Calculated properties

AlLaMgPt [Amm2] by r2SCAN meta-GGA → PDOS(E<sub>F</sub>) of lanthanum 5d orbitals per eV per atom of La 0.98, PDOS(E<sub>F</sub>) of lanthanum 4f orbitals per eV per atom of La 0.086, PDOS(E<sub>F</sub>) of platinum 5d orbitals per eV per atom of Pt 0.12, PDOS(E<sub>F</sub>) of aluminum 3p orbitals per eV per atom of Al 0.36
Hf<sub>6</sub>NZr<sub>3</sub> [Cmc2<sub>1</sub>] by r2SCAN meta-GGA → PDOS(E<sub>F</sub>) of hafnium 5d orbitals per eV per atom of Hf 0.60, PDOS(E<sub>F</sub>) of zirconium 4d orbitals per eV per atom of Zr 0.64, PDOS(E<sub>F</sub>) of nitrogen 2p orbitals per eV per atom of N 0.043
Zr4IrAg [P4/mmm] by r2SCAN meta-GGA → PDOS(E<sub>F</sub>) of zirconium 4d orbitals per eV per atom of Zr 0.52, PDOS(E<sub>F</sub>) of iridium 5d orbitals per eV per atom of Ir 0.77, PDOS(E<sub>F</sub>) of silver 4d orbitals per eV per atom of Ag 0.053
Th6AsP2S3 [C2/m] by r2SCAN meta-GGA → PDOS(E<sub>F</sub>) of thorium 6d orbitals per eV per atom of Th 0.60, PDOS(E<sub>F</sub>) of thorium 5f orbitals per eV per atom of Th 0.37, PDOS(E<sub>F</sub>) of arsenic 4s orbitals per eV per atom of As 0.001, PDOS(E<sub>F</sub>) of arsenic 4p orbitals per eV per atom of As 0.066, PDOS(E<sub>F</sub>) of phosphorus 3p orbitals per eV per atom of P 0.061, PDOS(E<sub>F</sub>) of sulfur 3p orbitals per eV per atom of S 0.048